Calculated properties

According to r2SCAN meta-GGA, ScAg4Sn (#216) has a unit cell volume (24 atoms) of 470.5 Å³.